[r2SCAN] cubic Ta3Cr3C [No. 227]: interband ε2 (3 eV) = 19, interband ε2 (5 eV) = 12
[r2SCAN] trigonal Zn4Ga2Al3 [No. 156]: interband ε2 (0.5 eV) = 274, interband ε2 (0.75 eV) = 111, interband ε2 (1 eV) = 76, interband ε2 (1.25 eV) = 46, interband ε2 (1.5 eV) = 30, interband ε2 (2 eV) = 13
[r2SCAN] Ba2Pt3Ga [Pmm2]: interband ε2 (0.5 eV) = 32, interband ε2 (0.75 eV) = 22, interband ε2 (1 eV) = 21, interband ε2 (1.25 eV) = 15, interband ε2 (1.5 eV) = 14, interband ε2 (2 eV) = 12
[r2SCAN] hexagonal Sc6NiBi2 [No. 189]: interband ε2 (0.5 eV) = 32, interband ε2 (0.75 eV) = 27, interband ε2 (1 eV) = 24, interband ε2 (1.25 eV) = 23, interband ε2 (1.5 eV) = 20, interband ε2 (2 eV) = 12
[r2SCAN] Mn2NiAl [F-43m]: interband ε2 (0.5 eV) = 24, interband ε2 (0.75 eV) = 26, interband ε2 (1 eV) = 30, interband ε2 (1.25 eV) = 23, interband ε2 (1.5 eV) = 19, interband ε2 (2 eV) = 14
[r2SCAN] Pd3PtAg2 [P21/m]: interband ε2 (0.5 eV) = 107, interband ε2 (0.75 eV) = 57, interband ε2 (1 eV) = 39, interband ε2 (1.25 eV) = 30, interband ε2 (1.5 eV) = 24, interband ε2 (2 eV) = 17
[r2SCAN] tetragonal La2Pt4InGa3 [No. 115]: interband ε2 (3 eV) = 9.2, interband ε2 (5 eV) = 7.8
[r2SCAN] monoclinic Y6GeSe3S2 [No. 12]: interband ε2 (0.5 eV) = 20, interband ε2 (0.75 eV) = 11, interband ε2 (1 eV) = 14, interband ε2 (1.25 eV) = 5.9, interband ε2 (1.5 eV) = 3.4, interband ε2 (2 eV) = 2.6
[r2SCAN] hexagonal Zr6CoBi2 [No. 189]: interband ε2 (0.5 eV) = 49, interband ε2 (0.75 eV) = 32, interband ε2 (1 eV) = 29, interband ε2 (1.25 eV) = 32, interband ε2 (1.5 eV) = 27, interband ε2 (2 eV) = 20
[r²SCAN+rVV10] orthorhombic Y5Sb4Se [No. 71]: interband ε2 (0.5 eV) = 2.1, interband ε2 (0.75 eV) = 0.99, interband ε2 (1 eV) = 1.7, interband ε2 (1.25 eV) = 5.5, interband ε2 (1.5 eV) = 6.6, interband ε2 (2 eV) = 10
[r²SCAN+rVV10] anti-ReO3-type trisodium nitride: interband ε2 (0.5 eV) = 8.1, interband ε2 (0.75 eV) = 6.8, interband ε2 (1 eV) = 6.0, interband ε2 (1.25 eV) = 5.2, interband ε2 (1.5 eV) = 4.7, interband ε2 (2 eV) = 3.6
[r2SCAN] tetragonal Sc2Ni3IrSi4 [No. 115]: interband ε2 (3 eV) = 14, interband ε2 (5 eV) = 8.3